First-principles data

| Formula | Space group | Method | Result |
|---|---|---|---|
| monoclinic Nb10C7 | C2/m, No. 12 | r²SCAN | real part of the dielectric constant at a wavelength of 633 nm 4.2; ε″(633 nm) 22 |
| chalcopyrite AgInS2 | - | r2SCAN+rVV10 | G-modulus 13 GPa; modulus of elasticity 38 GPa |
| tetragonal Y3Cu2Al | P4/mmm, No. 123 | r²SCAN | G-modulus 37.4 GPa; modulus of elasticity 95.6 GPa; Poisson's ratio ν 0.28; theoretical density 5.37 g cm⁻³; bulk modulus 71.3 GPa; A^U 0.23 |
| orthorhombic TaH | Cccm, No. 66 | r²SCAN | elastic modulus c44 87.2 GPa; elastic modulus c55 76.1 GPa; elastic modulus c66 85.7 GPa |